First-principles data

Compound & Symmetry & Theory & Atomic volume [Å^3/atom] \\
\hline
KPdPuS$_{3}$ & #63 & r2SCAN meta-GGA & 24.1 \\